Computed values

orthorhombic Zn2CdCaS4 (space group Amm2) / vdW-DF2 / cell volume V 410.5 Å³ / number of atoms in the cell 16
CsFeSe2 (space group C2/c) / r2SCAN+rVV10 / cell volume V (16 atoms) 493.6 Å³ / volume per atom 30.85 Å³
Rb24Th12Se37 (space group P1) / r2SCAN+rVV10 / cell volume V (73 atoms) 2497 Å³
CuAu-ordered AlGaAs2 (space group P-4m2) / DFT-PBEsol / cell volume V (4 atoms) 91.06 Å³
cubic CaHe2ZrF6 (space group Fm-3m) / DFT-PBEsol / cell volume V (Z = 4) 619.2 Å³
V2WMoS8 (space group Pmm2) / PBE+D3(BJ) / cell volume V 202.2 Å³ / number of formula units Z 1
Bi3Te2S (space group P-3m1) / r2SCAN+rVV10 / cell volume V (Z = 2) 389.2 Å³
LiMgCuGa (space group F-43m) / DFT-PBEsol / cell volume V 226.9 Å³ / number of atoms in the cell 16
tetragonal RuFeNb2Sb2 (space group P-4m2) / DFT (LDA) / cell volume V 106.6 Å³ / number of formula units Z 1
orthorhombic PtCo2RuSi8 (space group Pmmm) / DFT-r2SCAN / cell volume V (Z = 1) 165.9 Å³
Co2CuAl4 (space group C2/m) / PET-OMat-S (machine-learned potential) / cell volume V (Z = 2) 190.3 Å³ / volume per atom 13.60 Å³
YBO3 (space group Cmcm) / r2SCAN+U / cell volume V 244.8 Å³ / number of formula units Z 4 / volume per atom 12.24 Å³
RuRh2Zn (space group Cmmm) / MACE-MPA-0 (machine-learned potential) / cell volume V 112.7 Å³ / number of formula units Z 2
Cd4MgS3Te2 (space group Cm) / DFT-r2SCAN / cell volume V 572.1 Å³ / number of atoms in the cell 20
tetragonal Ni7Fe6Mn (space group P4/mmm) / MEAM (force field) / cell volume V 161.5 Å³ / number of formula units Z 1
orthorhombic SiH3BrClF (space group Pnma) / r2SCAN+rVV10 / cell volume V 495.0 Å³ / number of formula units Z 4
triclinic C10H9BrN2O (space group P-1) / HSE06+D3 / cell volume V (46 atoms) 476.4 Å³
LiCa2Ga (space group Fm-3m) / DFT-r2SCAN / cell volume V 417.8 Å³ / number of formula units Z 4
α-gallium / PET-MAD-S 1.6 (machine-learned potential) / cell volume V (8 atoms) 153.4 Å³
hexagonal InAlCo2Zr12Sb2 (space group P-6) / MACE-MPA-0 (machine-learned potential) / cell volume V 377.6 Å³ / number of formula units Z 1
tetragonal Zr2Sb (space group I4/mmm) / DFT-r2SCAN / cell volume V 272.3 Å³ / number of formula units Z 4
rhombohedral HfNbCN (space group R3m) / r2SCAN+rVV10 / cell volume V (hexagonal axes, Z = 3) 137.0 Å³ / volume per atom 11.42 Å³
IrO2 (space group P42/mnm) / BLYP / cell volume V (6 atoms) 68.46 Å³
triclinic Ba2B10O17 (space group P-1) / MS2 (remark: it relaxed far from the starting structure) / cell volume V (58 atoms) 628.1 Å³ / volume per atom 10.83 Å³